Computed values

[LDA] Cu2Au4Ag4Mn in Cm (remark: doubtful: it includes the strain energy of another functional's geometry): enthalpy of mixing ΔH_mix from the C2/m end members MnAu8Cu2 and MnAg8Cu2 = -30.10 meV per atom